DFT results

[r2SCAN] RuCoCr2 in Immm: ΔHf = 0.13 eV/atom
[r²SCAN+rVV10] ZrN2O5 in P-1: ΔHf = -1.50 eV/atom
[r²SCAN+rVV10] Li2KSbCl6 in R-3: ΔHf = -1.72 eV/atom
[r²SCAN+rVV10] C9H11CuNO3 in P-1: ΔHf = -0.28 eV/atom